Calculated properties

A neutral S vacancy in Sr2Fe2OS2F2 [I4/mmm] (36-atom cell) was studied in DFT-r2SCAN (remark: doubtful), where its total spin magnetic moment of the cell equals 29.97 Bohr magnetons.